Calculated properties

Formula  Space group  Functional  Remark  Result
LiMnF3  R-3  GGA-PBEsol  -  cell volume V (hexagonal axes, 30 atoms) 330.1 Å³; volume per atom 11.00 Å³
Cu2Ag2Ni3  C2/m, #12  HSE12s  doubtful: the cell isn't fully relaxed  unit cell volume 197.1 Å³; number of atoms in the cell 14; volume per atom 14.08 Å³
SnTi3Mn2O12  P-42_1m, #113  r²SCAN  -  cell volume 370.1 Å³; number of atoms in the cell 36
Cd2HgZnS3Se  Pm  CAM-B3LYP+SOC  -  conventional cell volume (8 atoms) 200.0 Å³
rock-salt lead telluride  -  r²SCAN  -  unit cell volume (8 atoms) 279.1 Å³
MnMoNb6  Cmmm, #65  GGA-PBEsol  -  conventional cell volume (Z = 2) 260.4 Å³
chromium(II) chloride  Pnnm, #58  vdW-DF3-opt2  -  unit cell volume (Z = 2) 129.3 Å³; volume per atom 21.55 Å³
CoCu2Sr2O2S2  I4/mmm, #139  GGA-PBEsol  -  unit cell volume (Z = 2) 268.2 Å³
TiNbAl6  Cmmm  MACE-MPA-0 (machine-learned potential)  -  unit cell volume (16 atoms) 248.0 Å³; volume per atom 15.50 Å³
NbGaBa2O6  P6_3/mmc, #194  r2SCANh  -  unit cell volume 536.0 Å³; number of atoms in the cell 40
Ta2ZrN  P4/nmm, #129  r2SCAN+SOC  -  volume of the conventional unit cell 123.1 Å³; number of formula units Z 2
HfWO4  P21  GGA-PBE  -  volume of the conventional unit cell 133.3 Å³; number of atoms in the cell 12